Formula	Symmetry	Theory	Result
ZrCoSiH	P4/nmm	r²SCAN	cell volume V 91.76 Å³; number of formula units Z 2
PdCuS2	Pmna	r²SCAN	volume of the conventional unit cell (8 atoms) 146.8 Å³; volume per atom 18.35 Å³
Na2SiO3	Cmc2_1	r²SCAN+rVV10	unit cell volume (Z = 4) 300.9 Å³; volume per atom 12.54 Å³
Mg4AsPN6	Cm	MS-B86bl	unit cell volume (24 atoms) 280.1 Å³
MoTa2VC2	Pm	r²SCAN	volume of the conventional unit cell 76.46 Å³; number of formula units Z 1
Ag4InBi	R3	WC	cell volume (hexagonal axes) 364.4 Å³; number of atoms in the cell 18
BaSr2O3	Immm	rigid-ion Morse (force field)	volume of the unit cell (Z = 2) 219.1 Å³
Ca2Ta2O6F	Fd-3m	r²SCAN	unit cell volume 1104 Å³; number of formula units Z 8; volume per atom 12.54 Å³